DFT results

formula; symmetry; theory; result
Ag3Zn2In2; P-1, No. 2; DFT-r2SCAN; "interband imaginary permittivity ε″ at 3 eV 8.4; interband imaginary permittivity ε″ at 5 eV 2.2"
LaMg3Rh; P2_1/m, No. 11; DFT-r2SCAN; "interband imaginary permittivity ε″ at 3 eV 10; interband imaginary permittivity ε″ at 5 eV 4.5"
Zr4GeAs; P4/mcc, No. 124; DFT-r2SCAN; "interband imaginary permittivity ε″ at 0.5 eV 49; interband imaginary permittivity ε″ at 0.75 eV 35; interband imaginary permittivity ε″ at 1 eV 32; interband imaginary permittivity ε″ at 1.25 eV 29; interband imaginary permittivity ε″ at 1.5 eV 25; interband imaginary permittivity ε″ at 2 eV 20"
SrMg2Ni2; I4/mmm, No. 139; DFT-r2SCAN; "interband imaginary permittivity ε″ at 0.5 eV 45; interband imaginary permittivity ε″ at 0.75 eV 21; interband imaginary permittivity ε″ at 1 eV 23; interband imaginary permittivity ε″ at 1.25 eV 28; interband imaginary permittivity ε″ at 1.5 eV 25; interband imaginary permittivity ε″ at 2 eV 20"
HfTa2Sn; P2_1/m, No. 11; DFT-r2SCAN; "interband imaginary permittivity ε″ at 3 eV 14; interband imaginary permittivity ε″ at 5 eV 13"
YScBiTe; R3m, No. 160; r2SCAN+rVV10; "interband imaginary permittivity ε″ at 3 eV 10; interband imaginary permittivity ε″ at 5 eV 9.2"
TaV2Mo3; P4/mmm, No. 123; DFT-r2SCAN; "interband imaginary permittivity ε″ at 0.5 eV 54; interband imaginary permittivity ε″ at 0.75 eV 37; interband imaginary permittivity ε″ at 1 eV 30; interband imaginary permittivity ε″ at 1.25 eV 28; interband imaginary permittivity ε″ at 1.5 eV 29; interband imaginary permittivity ε″ at 2 eV 25"
SrCa2YS4; P2/m, No. 10; DFT-r2SCAN; "interband imaginary permittivity ε″ at 3 eV 0.21; interband imaginary permittivity ε″ at 5 eV 4.2"
LiRh2Si; Fm-3m; DFT-r2SCAN; "interband imaginary permittivity ε″ at 3 eV 10; interband imaginary permittivity ε″ at 5 eV 7.3"
La2Zn3; Fdd2, No. 43; DFT-r2SCAN; "interband imaginary permittivity ε″ at 0.5 eV 96; interband imaginary permittivity ε″ at 0.75 eV 73; interband imaginary permittivity ε″ at 1 eV 52; interband imaginary permittivity ε″ at 1.25 eV 42; interband imaginary permittivity ε″ at 1.5 eV 30; interband imaginary permittivity ε″ at 2 eV 20"
Pd5Sn2; Cccm; DFT-r2SCAN; "interband imaginary permittivity ε″ at 0.5 eV 119; interband imaginary permittivity ε″ at 0.75 eV 69; interband imaginary permittivity ε″ at 1 eV 36; interband imaginary permittivity ε″ at 1.25 eV 27; interband imaginary permittivity ε″ at 1.5 eV 22; interband imaginary permittivity ε″ at 2 eV 17"
Ca2Ni6SiP; R-3m; DFT-r2SCAN; "interband imaginary permittivity ε″ at 0.5 eV 64; interband imaginary permittivity ε″ at 0.75 eV 28; interband imaginary permittivity ε″ at 1 eV 30; interband imaginary permittivity ε″ at 1.25 eV 27; interband imaginary permittivity ε″ at 1.5 eV 25; interband imaginary permittivity ε″ at 2 eV 17"